Calculated properties

When Ti6SnBi in Pm-3 is calculated with DFT (r2SCAN), the elastic constant (C11) is 205 GPa, the elastic constant (C12) is 59.4 GPa and the elastic constant (C44) is 48.0 GPa.
When tetragonal Al4ZnAg3La2 in P-4m2, #115 is calculated with DFT (r2SCAN), the reflectance (450 nm) is 52 %, the reflectance (550 nm) is 54 %, the reflectance (633 nm) is 52 % and the reflectance (650 nm) is 51 %.
When a film with its surfaces parallel to the (010) planes of Hf2S3 (thickness: approx. 11 Å) is calculated with DFT (PBEsol), the work function is 4.05 eV.
We ran r²SCAN+rVV10 on tetragonal GeBrCl2 in P4/mmm, #123 and found that its spin polarisation of the current, negative for the minority spin is 0.00 %, its root-mean-square Fermi velocity is 8.23 10⁵ m/s, its lowest plasma frequency of any direction is 3.24 eV, its resistivity times mean free path is 33.2 10⁻¹⁶ Ω m², its resistivity times mean free path, along the best axis is 25.6 10⁻¹⁶ Ω m² and its resistivity times mean free path, along the worst axis is 38.9 10⁻¹⁶ Ω m².
When tetragonal Sn2AuPdSr in P4/nmm, #129 is calculated with DFT (r2SCAN), the interband ε2 (0.5 eV) is 50, the interband ε2 (0.75 eV) is 38, the interband ε2 (1 eV) is 24, the interband ε2 (1.25 eV) is 21, the interband ε2 (1.5 eV) is 22 and the interband ε2 (2 eV) is 14.
We ran DFT (r2SCAN) on tetragonal Ga4MnZnS8 in P-4, #81 and found that its quadrupole coupling size (Mn) is 9.90 MHz and its highest NQR line (Mn) is 2.97 MHz.
When monoclinic Pt5Ge in C2/m, #12 is calculated with MACE-MPA-0 (machine-learned potential), the shear modulus (Hill average) is 47.80 GPa, the Young's modulus (Hill average) is 133.6 GPa, the Poisson's ratio (Hill average) is 0.398, the longitudinal speed of sound in a polycrystal is 3.895 km/s, the transverse speed of sound in a polycrystal is 1.606 km/s and the elastic Debye temperature is 216.3 K.
When monoclinic C8H12Br2Se in C2/c, #15 is calculated with r²SCAN+rVV10, the electron density of states mass is 1.8 m_e, the effective density of conduction states at 300 K is 6e+19 per cm³, the distance to the next conduction band is 0.00 eV, the hole mass is 1.4 m_e, the hole density of states mass is 1.3 m_e and the effective density of valence states at 300 K is 3.7e+19 per cm³.
We ran r²SCAN+rVV10 on Vac_P⁰ in rhombohedral NiPS3 in R-3, #148 (in the phosphorus-rich limit) and found that its unrelaxed formation energy is 5.74 eV and its change of net moment is 1 μB.
We ran WC on Vac_Mg⁰ (site 2 of 3) in monoclinic ordered Mg0.625Zn0.375O in P2/m, #10 (cell size N_atoms = 32) (remark: doubtful: the moment doesn't fit the electron count, so bands are partly filled on this k-mesh) and found that its net spin moment of the cell is 1.893 μB and its largest spin moment on one atom is 0.209 μB.
When Tl4Hf5O12 in P-3 is calculated with r²SCAN+rVV10, the formation energy is -2.83 eV per atom.
When Pb7S5Se2 in R3m is calculated with DFT (r2SCAN), the computed band gap is 1.52 eV.